{"compound": "YAuSnTe3", "space_group": "P2_1/m", "method": "r²SCAN+rVV10", "unit cell volume [Å³]": 354.6, "number of formula units Z": 2, "volume per atom [Å³]": 29.55}
{"compound": "Np3Rh4Ge4", "space_group": "Immm", "method": "r2SCAN meta-GGA", "unit cell volume (22 atoms) [Å³]": 405.7}
{"compound": "HfV3Pb2C2", "space_group": "P3m1", "method": "PET-OMAD-S (machine-learned potential)", "unit cell volume [Å³]": 117.8, "number of atoms in the cell": 8}
{"compound": "sphalerite-type cadmium selenide", "method": "DFT (PBEsol)", "unit cell volume (8 atoms) [Å³]": 225.9}
{"compound": "delafossite silver aluminum oxide", "space_group": "R-3m", "method": "HSE06 hybrid DFT", "unit cell volume (hexagonal axes, 12 atoms) [Å³]": 132.5}
{"compound": "Bi6CdTe4", "space_group": "P-3m1", "method": "r²SCAN+rVV10", "unit cell volume [Å³]": 375.8, "number of formula units Z": 1, "volume per atom [Å³]": 34.16}
{"compound": "Rb2NpNb3O12", "space_group": "R-3m", "method": "r2SCAN meta-GGA", "unit cell volume (hexagonal axes) [Å³]": 888.8, "number of formula units Z": 3, "volume per atom [Å³]": 16.46}
{"compound": "Sc3SiC", "space_group": "Pm-3m", "method": "MACE-MPA-0 (machine-learned potential)", "unit cell volume (Z = 1) [Å³]": 86.12, "volume per atom [Å³]": 17.22}
{"compound": "TiNbC2", "space_group": "P4/mmm", "method": "PBE+rVV10L", "unit cell volume (Z = 1) [Å³]": 43.21}
{"compound": "Ag2H6N2IBr", "space_group": "Pm", "method": "optB88-vdW", "unit cell volume (12 atoms) [Å³]": 181.6}
{"compound": "Gd2Ru2In", "space_group": "P4/mbm", "method": "r2SCAN meta-GGA", "unit cell volume [Å³]": 215.6, "number of formula units Z": 2}
{"compound": "Mg3BiClI2", "space_group": "Pm", "method": "HSE06 hybrid DFT", "unit cell volume [Å³]": 263.6, "number of formula units Z": 1}
{"compound": "CsY3As2S2", "space_group": "R-3m", "method": "r2SCAN meta-GGA", "unit cell volume (hexagonal axes, 24 atoms) [Å³]": 648.7}
{"compound": "CaMn7O12", "space_group": "Im-3", "method": "r²SCAN+U", "unit cell volume (Z = 2) [Å³]": 403.2, "volume per atom [Å³]": 10.08}
{"compound": "iridium diphosphide", "space_group": "P2_1/c", "method": "r2SCAN meta-GGA", "unit cell volume [Å³]": 183.2, "number of atoms in the cell": 12, "volume per atom [Å³]": 15.27}
{"compound": "In3PAsSb", "space_group": "Imm2", "method": "AM05", "unit cell volume (12 atoms) [Å³]": 358.9, "volume per atom [Å³]": 29.91}
{"compound": "Hf2MnS4", "space_group": "C2/m", "method": "SevenNet-l3i5 (machine-learned potential)", "unit cell volume (14 atoms) [Å³]": 262.0}
{"compound": "RbClF6", "space_group": "R-3", "method": "r2SCAN meta-GGA", "unit cell volume (hexagonal axes, 24 atoms) [Å³]": 366.2}
{"compound": "MgGeSi2N4", "space_group": "I-4", "method": "vdW-DF", "unit cell volume [Å³]": 193.0, "number of formula units Z": 2}
{"compound": "GdPdBi", "space_group": "F-43m", "method": "LAK", "unit cell volume [Å³]": 325.7, "number of formula units Z": 4}
{"compound": "Ca2Pt2Zn", "space_group": "Immm", "method": "r2SCAN meta-GGA", "unit cell volume (10 atoms) [Å³]": 208.6}
{"compound": "α-silver gallium oxide", "method": "optB88-vdW", "unit cell volume (hexagonal axes, 12 atoms) [Å³]": 148.2, "volume per atom [Å³]": 12.35}
{"compound": "Ru3PtNi3Ge4", "space_group": "P3m1", "method": "MACE-MPA-0 (machine-learned potential)", "unit cell volume [Å³]": 156.4, "number of atoms in the cell": 11}
{"compound": "lanthanum metaborate", "space_group": "C2", "method": "MACE-MPA-0 (machine-learned potential)", "unit cell volume [Å³]": 245.8, "number of atoms in the cell": 20}
{"compound": "ordered Sn0.2Si0.8C", "space_group": "P3m1", "method": "r2SCAN meta-GGA", "unit cell volume (10 atoms) [Å³]": 114.5, "volume per atom [Å³]": 11.45}
{"compound": "HgPbS2", "space_group": "Cm", "method": "r²SCAN+rVV10", "unit cell volume (Z = 4) [Å³]": 441.2}
{"compound": "La6Pb3O2", "space_group": "I4/mmm", "method": "r²SCAN+rVV10", "unit cell volume (Z = 2) [Å³]": 644.1, "volume per atom [Å³]": 29.28}
{"compound": "Sr2PtN2", "space_group": "I4/mmm", "method": "r2SCAN meta-GGA", "unit cell volume [Å³]": 190.8, "number of formula units Z": 2, "volume per atom [Å³]": 19.08}
{"compound": "Ga4Se3S", "space_group": "Cm", "method": "rev-vdW-DF2", "unit cell volume [Å³]": 385.7, "number of formula units Z": 2}
{"compound": "TaSi3C4", "space_group": "P3m1", "method": "DFT (PBE)", "unit cell volume (Z = 2) [Å³]": 181.7}
{"compound": "defect chalcopyrite CdAl2Te4", "space_group": "I-4", "method": "r2SCAN meta-GGA", "unit cell volume [Å³]": 463.1, "number of atoms in the cell": 14}
{"compound": "Zr3TaGa2", "space_group": "P-3m1", "method": "SG4", "unit cell volume (Z = 1) [Å³]": 111.8}